Calculated properties

r²SCAN with spin–orbit coupling gives hole carriers in YbHgSn (P6$_3$mc) (remark: The undoped crystal's own electrons and holes change the coefficient by 10 μV/K or more up to 10²¹ per cm³ at 300 K, up to 10²¹ at 600 K and up to 10²¹ at 900 K, and the second set's often at heavier doping and lower temperature too. Those values, of which some even have their sign reversed, hang on the overlap, and on giving electrons and holes the same relaxation time. r2SCAN can close a real gap) a thermopower at 300 K for a doping level of 1e+18 cm⁻³ of -53 μV/K, a thermopower at 300 K for a doping level of 1e+19 cm⁻³ of -53 μV/K, a thermopower at 300 K for a doping level of 1e+20 cm⁻³ of -54 μV/K and a thermopower at 300 K for a doping level of 1e+21 cm⁻³ of -62 μV/K.
HSE06 with spin–orbit coupling gives conduction electrons in CuScSb$_2$S$_5$ (Cmc2$_1$) a thermopower at 300 K for a doping level of 1e+18 cm⁻³ of -381 μV/K, a thermopower at 300 K for a doping level of 1e+19 cm⁻³ of -193 μV/K, a thermopower at 300 K for a doping level of 1e+20 cm⁻³ of -64 μV/K and a thermopower at 300 K for a doping level of 1e+21 cm⁻³ of -33 μV/K.
HSE06 with spin–orbit coupling predicts that hole carriers in TaS$_3$ (P2$_1$/m) has a thermopower at 300 K for a doping level of 1e+18 cm⁻³ of 620 μV/K, a thermopower at 300 K for a doping level of 1e+19 cm⁻³ of 422 μV/K, a thermopower at 300 K for a doping level of 1e+20 cm⁻³ of 231 μV/K and a thermopower at 300 K for a doping level of 1e+21 cm⁻³ of 73 μV/K.
HSE predicts that hole carriers in La$_5$B$_4$N$_9$ (Pbcm) has a thermopower at 300 K for a doping level of 1e+18 cm⁻³ of 590 μV/K, a thermopower at 300 K for a doping level of 1e+19 cm⁻³ of 393 μV/K, a thermopower at 300 K for a doping level of 1e+20 cm⁻³ of 203 μV/K and a thermopower at 300 K for a doping level of 1e+21 cm⁻³ of 59 μV/K.
HSE06 with spin–orbit coupling predicts that holes in KZn(BH4)Cl2 (P21/m) has a thermopower at 300 K for a doping level of 1e+18 cm⁻³ of 719 μV/K, a thermopower at 300 K for a doping level of 1e+19 cm⁻³ of 521 μV/K, a thermopower at 300 K for a doping level of 1e+20 cm⁻³ of 322 μV/K and a thermopower at 300 K for a doping level of 1e+21 cm⁻³ of 114 μV/K.
r²SCAN with spin–orbit coupling predicts that electrons in CuMg14AlO16 (Pmmm) has a thermopower at 300 K for a doping level of 1e+18 cm⁻³ of -369 μV/K, a thermopower at 300 K for a doping level of 1e+19 cm⁻³ of -182 μV/K and a thermopower at 300 K for a doping level of 1e+20 cm⁻³ of -53 μV/K.
r²SCAN with spin–orbit coupling gives holes in YBO3 (Cmcm) a thermopower at 300 K for a doping level of 1e+18 cm⁻³ of 715 μV/K, a thermopower at 300 K for a doping level of 1e+19 cm⁻³ of 517 μV/K, a thermopower at 300 K for a doping level of 1e+20 cm⁻³ of 319 μV/K and a thermopower at 300 K for a doping level of 1e+21 cm⁻³ of 127 μV/K.
HSE06 with spin–orbit coupling predicts that conduction electrons in Ca$_2$AgScTe$_4$ (P2/m) has a thermopower at 300 K for a doping level of 1e+18 cm⁻³ of -486 μV/K, a thermopower at 300 K for a doping level of 1e+19 cm⁻³ of -291 μV/K, a thermopower at 300 K for a doping level of 1e+20 cm⁻³ of -114 μV/K and a thermopower at 300 K for a doping level of 1e+21 cm⁻³ of -25 μV/K.
HSE06 with spin–orbit coupling gives holes in SrIr2Ge2 (I4/mmm) a thermopower at 300 K for a doping level of 1e+18 cm⁻³ of -1 μV/K, a thermopower at 300 K for a doping level of 1e+19 cm⁻³ of -1 μV/K, a thermopower at 300 K for a doping level of 1e+20 cm⁻³ of -1 μV/K and a thermopower at 300 K for a doping level of 1e+21 cm⁻³ of -1 μV/K.
HSE06 with spin–orbit coupling gives conduction electrons in trirutile Al$_2$TeO$_6$ a thermopower at 300 K for a doping level of 1e+18 cm⁻³ of -390 μV/K, a thermopower at 300 K for a doping level of 1e+19 cm⁻³ of -201 μV/K and a thermopower at 300 K for a doping level of 1e+20 cm⁻³ of -63 μV/K.
HSE06 with spin–orbit coupling gives conduction electrons in tetragonal CaTiO$_3$ (I4/mcm) a thermopower at 300 K for a doping level of 1e+18 cm⁻³ of -651 μV/K, a thermopower at 300 K for a doping level of 1e+19 cm⁻³ of -453 μV/K, a thermopower at 300 K for a doping level of 1e+20 cm⁻³ of -258 μV/K and a thermopower at 300 K for a doping level of 1e+21 cm⁻³ of -82 μV/K.
HSE06 with spin–orbit coupling gives conduction electrons in CaAlH$_5$ (P2$_1$/c) a thermopower at 300 K for a doping level of 1e+18 cm⁻³ of -458 μV/K, a thermopower at 300 K for a doping level of 1e+19 cm⁻³ of -264 μV/K and a thermopower at 300 K for a doping level of 1e+20 cm⁻³ of -100 μV/K.
r²SCAN with spin–orbit coupling gives holes in BaAgAs (P63/mmc) (remark: The undoped crystal's own electrons and holes change the coefficient by 10 μV/K or more up to 10¹⁸ per cm³ at 600 K and up to 10¹⁹ at 900 K, and the second set's often at heavier doping and lower temperature too. Those values hang on the gap, and on giving electrons and holes the same relaxation time. r2SCAN usually makes a gap too narrow. HSE06 gives these bands a gap of 0.65 eV) a thermopower at 300 K for a doping level of 1e+18 cm⁻³ of 292 μV/K, a thermopower at 300 K for a doping level of 1e+19 cm⁻³ of 155 μV/K and a thermopower at 300 K for a doping level of 1e+20 cm⁻³ of 61 μV/K.
r²SCAN with spin–orbit coupling gives electrons in La6MgGe2S14 (P3) a thermopower at 300 K for a doping level of 1e+18 cm⁻³ of -563 μV/K, a thermopower at 300 K for a doping level of 1e+19 cm⁻³ of -366 μV/K, a thermopower at 300 K for a doping level of 1e+20 cm⁻³ of -180 μV/K and a thermopower at 300 K for a doping level of 1e+21 cm⁻³ of -64 μV/K.
r²SCAN with spin–orbit coupling gives holes in SnNbF7 (P21/m) a thermopower at 300 K for a doping level of 1e+18 cm⁻³ of 752 μV/K, a thermopower at 300 K for a doping level of 1e+19 cm⁻³ of 553 μV/K, a thermopower at 300 K for a doping level of 1e+20 cm⁻³ of 355 μV/K and a thermopower at 300 K for a doping level of 1e+21 cm⁻³ of 158 μV/K.
HSE06 with spin–orbit coupling predicts that conduction electrons in BaAu$_2$ (P6/mmm) has a thermopower at 300 K for a doping level of 1e+18 cm⁻³ of -6 μV/K, a thermopower at 300 K for a doping level of 1e+19 cm⁻³ of -6 μV/K, a thermopower at 300 K for a doping level of 1e+20 cm⁻³ of -6 μV/K and a thermopower at 300 K for a doping level of 1e+21 cm⁻³ of -7 μV/K.
HSE06 with spin–orbit coupling gives conduction electrons in P$_4$ON$_6$ (Pnnm) a thermopower at 300 K for a doping level of 1e+18 cm⁻³ of -562 μV/K, a thermopower at 300 K for a doping level of 1e+19 cm⁻³ of -364 μV/K, a thermopower at 300 K for a doping level of 1e+20 cm⁻³ of -173 μV/K and a thermopower at 300 K for a doping level of 1e+21 cm⁻³ of -44 μV/K.
HSE06 with spin–orbit coupling gives electrons in Sr2ScNbO6 (C2/m) a thermopower at 300 K for a doping level of 1e+18 cm⁻³ of -543 μV/K, a thermopower at 300 K for a doping level of 1e+19 cm⁻³ of -348 μV/K, a thermopower at 300 K for a doping level of 1e+20 cm⁻³ of -179 μV/K and a thermopower at 300 K for a doping level of 1e+21 cm⁻³ of -87 μV/K.
r²SCAN with spin–orbit coupling gives conduction electrons in Sr$_3$B$_6$O$_{11}$F$_2$ (P2$_1$) a thermopower at 300 K for a doping level of 1e+18 cm⁻³ of -431 μV/K, a thermopower at 300 K for a doping level of 1e+19 cm⁻³ of -238 μV/K and a thermopower at 300 K for a doping level of 1e+20 cm⁻³ of -82 μV/K.
HSE gives conduction electrons in HoD3-type TbH$_3$ a thermopower at 300 K for a doping level of 1e+18 cm⁻³ of -378 μV/K, a thermopower at 300 K for a doping level of 1e+19 cm⁻³ of -192 μV/K and a thermopower at 300 K for a doping level of 1e+20 cm⁻³ of -57 μV/K.
r²SCAN with spin–orbit coupling gives conduction electrons in Pb$_5$Zr$_3$Ti$_2$O$_{15}$ (Cmm2) a thermopower at 300 K for a doping level of 1e+18 cm⁻³ of -579 μV/K, a thermopower at 300 K for a doping level of 1e+19 cm⁻³ of -381 μV/K, a thermopower at 300 K for a doping level of 1e+20 cm⁻³ of -188 μV/K and a thermopower at 300 K for a doping level of 1e+21 cm⁻³ of -51 μV/K.
r²SCAN with spin–orbit coupling predicts that hole carriers in HgZnTe$_2$ (P$\bar{4}$m2) (remark: The undoped crystal's own electrons and holes change the coefficient by 10 μV/K or more up to 10¹⁸ per cm³ at 600 K and up to 10¹⁹ at 900 K, and the second set's often at heavier doping and lower temperature too. Those values, of which some even have their sign reversed, hang on the gap, and on giving electrons and holes the same relaxation time. r2SCAN usually makes a gap too narrow. HSE06 gives these bands a gap of 0.67 eV) has a thermopower at 300 K for a doping level of 1e+18 cm⁻³ of 340 μV/K, a thermopower at 300 K for a doping level of 1e+19 cm⁻³ of 192 μV/K, a thermopower at 300 K for a doping level of 1e+20 cm⁻³ of 96 μV/K and a thermopower at 300 K for a doping level of 1e+21 cm⁻³ of 26 μV/K.
HSE06 with spin–orbit coupling gives conduction electrons in TaRhSi (Pnma) a thermopower at 300 K for a doping level of 1e+18 cm⁻³ of 9 μV/K, a thermopower at 300 K for a doping level of 1e+19 cm⁻³ of 9 μV/K, a thermopower at 300 K for a doping level of 1e+20 cm⁻³ of 8 μV/K and a thermopower at 300 K for a doping level of 1e+21 cm⁻³ of -11 μV/K.
HSE06 with spin–orbit coupling gives holes in Na2Sn(C2O4)2 (C2/c) a thermopower at 300 K for a doping level of 1e+18 cm⁻³ of 746 μV/K, a thermopower at 300 K for a doping level of 1e+19 cm⁻³ of 547 μV/K, a thermopower at 300 K for a doping level of 1e+20 cm⁻³ of 349 μV/K and a thermopower at 300 K for a doping level of 1e+21 cm⁻³ of 148 μV/K.
r²SCAN with spin–orbit coupling gives conduction electrons in BaPd(PO$_4$)$_2$ (C2/m) (remark: The undoped crystal's own electrons and holes change the coefficient by 10 μV/K or more up to 10¹⁸ per cm³ at 900 K, and the second set's often at heavier doping and lower temperature too. Those values hang on the gap, and on giving electrons and holes the same relaxation time. r2SCAN usually makes a gap too narrow. HSE06 gives these bands a gap of 2.62 eV) a thermopower at 300 K for a doping level of 1e+18 cm⁻³ of -682 μV/K, a thermopower at 300 K for a doping level of 1e+19 cm⁻³ of -484 μV/K, a thermopower at 300 K for a doping level of 1e+20 cm⁻³ of -289 μV/K and a thermopower at 300 K for a doping level of 1e+21 cm⁻³ of -116 μV/K.
r²SCAN with spin–orbit coupling gives conduction electrons in Ca$_6$Ge$_2$NF (Fm$\bar{3}$m) (remark: The undoped crystal's own electrons and holes change the coefficient by 10 μV/K or more up to 10¹⁸ per cm³ at 600 K and up to 10¹⁹ at 900 K, and the second set's often at heavier doping and lower temperature too. Those values hang on the gap, and on giving electrons and holes the same relaxation time. r2SCAN usually makes a gap too narrow. HSE06 gives these bands a gap of 0.66 eV) a thermopower at 300 K for a doping level of 1e+18 cm⁻³ of -354 μV/K, a thermopower at 300 K for a doping level of 1e+19 cm⁻³ of -173 μV/K and a thermopower at 300 K for a doping level of 1e+20 cm⁻³ of -60 μV/K.
r²SCAN with spin–orbit coupling predicts that electrons in TmAuGe (P63mc) (remark: The undoped crystal's own electrons and holes change the coefficient by 10 μV/K or more up to 10²¹ per cm³ at 300 K, up to 10²¹ at 600 K and up to 10²¹ at 900 K, and the second set's often at heavier doping and lower temperature too. Those values hang on the overlap, and on giving electrons and holes the same relaxation time. r2SCAN can close a real gap) has a thermopower at 300 K for a doping level of 1e+18 cm⁻³ of -39 μV/K, a thermopower at 300 K for a doping level of 1e+19 cm⁻³ of -41 μV/K, a thermopower at 300 K for a doping level of 1e+20 cm⁻³ of -53 μV/K and a thermopower at 300 K for a doping level of 1e+21 cm⁻³ of -67 μV/K.
HSE06 with spin–orbit coupling gives conduction electrons in Y$_3$ScO$_6$ (Cmc2$_1$) a thermopower at 300 K for a doping level of 1e+18 cm⁻³ of -675 μV/K, a thermopower at 300 K for a doping level of 1e+19 cm⁻³ of -477 μV/K, a thermopower at 300 K for a doping level of 1e+20 cm⁻³ of -280 μV/K and a thermopower at 300 K for a doping level of 1e+21 cm⁻³ of -96 μV/K.
r²SCAN with spin–orbit coupling predicts that hole carriers in TaNiAs (Pnma) (remark: The undoped crystal's own electrons and holes change the coefficient by 10 μV/K or more up to 10²¹ per cm³ at 300 K, up to 10²¹ at 600 K and up to 10²¹ at 900 K, and the second set's often at heavier doping and lower temperature too. Those values hang on the overlap, and on giving electrons and holes the same relaxation time. r2SCAN can close a real gap. HSE06 gives these bands no gap) has a thermopower at 300 K for a doping level of 1e+18 cm⁻³ of 32 μV/K, a thermopower at 300 K for a doping level of 1e+19 cm⁻³ of 33 μV/K, a thermopower at 300 K for a doping level of 1e+20 cm⁻³ of 43 μV/K and a thermopower at 300 K for a doping level of 1e+21 cm⁻³ of 45 μV/K.
HSE06 with spin–orbit coupling gives holes in Bi3SbTe6 (P21/m) a thermopower at 300 K for a doping level of 1e+18 cm⁻³ of 513 μV/K, a thermopower at 300 K for a doping level of 1e+19 cm⁻³ of 317 μV/K and a thermopower at 300 K for a doping level of 1e+20 cm⁻³ of 138 μV/K.
HSE06 with spin–orbit coupling gives n-type carriers in SbSiTe3 (R-3, No. 148) a thermopower at 300 K for a doping level of 1e+18 cm⁻³ of -268 μV/K, a thermopower at 300 K for a doping level of 1e+19 cm⁻³ of -111 μV/K, a thermopower at 300 K for a doping level of 1e+20 cm⁻³ of -67 μV/K and a thermopower at 300 K for a doping level of 1e+21 cm⁻³ of -42 μV/K.
r²SCAN with spin–orbit coupling predicts that hole carriers in Ba$_2$GaTaO$_6$ (Fm$\bar{3}$m) has a thermopower at 300 K for a doping level of 1e+18 cm⁻³ of 745 μV/K, a thermopower at 300 K for a doping level of 1e+19 cm⁻³ of 547 μV/K, a thermopower at 300 K for a doping level of 1e+20 cm⁻³ of 351 μV/K and a thermopower at 300 K for a doping level of 1e+21 cm⁻³ of 165 μV/K.